First-principles data

Within LDA, Ni<sub>3</sub>Co [P6<sub>3</sub>/mmc] is found to have a unit cell volume (Z = 2) of 80.48 Å³.
La2Ag2As3 [C2/m] was studied in r²SCAN, where its cell volume V (28 atoms) equals 682.1 Å³.
V3(O2)F13 [P-1] was studied in r²SCAN+U+rVV10, where its volume of the conventional unit cell (Z = 2) equals 483.1 Å³ and its volume per atom equals 13.42 Å³.
ZnSe was studied in PET-OMAD-S+D3(BJ) (machine-learned potential), where its cell volume equals 173.3 Å³ and its number of formula units Z equals 4.
Within r²SCAN, Ru<sub>2</sub>ZnSi<sub>2</sub> [I4/mmm] is found to have a unit cell volume of 152.8 Å³, a number of atoms in the cell of 10 and a volume per atom of 15.28 Å³.
Within r²SCAN, CaMgPt<sub>2</sub>Al<sub>2</sub> [P-3m1] is found to have a volume of the unit cell of 114.1 Å³ and a number of formula units Z of 1.
MgZnF4 [P-421m] was studied in PBE, where its unit-cell volume equals 141.1 Å³ and its number of formula units Z equals 2.
Within PBE, GaAlP<sub>2</sub> [R3m] is found to have a unit cell volume (hexagonal axes) of 250.7 Å³, a number of formula units Z of 3 and a volume per atom of 20.89 Å³.
Within mBEEF, HgSc2Se4 [P-42m, tetragonal] is found to have a unit cell volume (7 atoms) of 214.6 Å³ and a volume per atom of 30.66 Å³.
Within optB88-vdW, TiFeCl<sub>6</sub> [R3] is found to have a unit cell volume (hexagonal axes) of 523.2 Å³, a number of atoms in the cell of 24 and a volume per atom of 21.80 Å³.
chalcopyrite ZnGeP<sub>2</sub> was studied in AM05, where its volume of the unit cell (16 atoms) equals 318.1 Å³ and its volume per atom equals 19.88 Å³.
Within LDA, MgO [P6<sub>3</sub>/mmc] is found to have a cell volume V (4 atoms) of 65.84 Å³.
Within HSE06, RbMgAgTe<sub>2</sub> [I-4m2] is found to have a unit cell volume (10 atoms) of 325.8 Å³ and a volume per atom of 32.58 Å³.
NaMoH<sub>2</sub>F<sub>8</sub> [Cccm] was studied in r²SCAN+U, where its cell volume V (48 atoms) equals 626.4 Å³.
Within r²SCAN+rVV10, BaSrS4 [P2/c] is found to have a unit-cell volume of 325.7 Å³ and a number of formula units Z of 2.
Within PBEsol, Mg<sub>2</sub>NiAg [Fm-3m] is found to have a cell volume of 250.7 Å³ and a number of formula units Z of 4.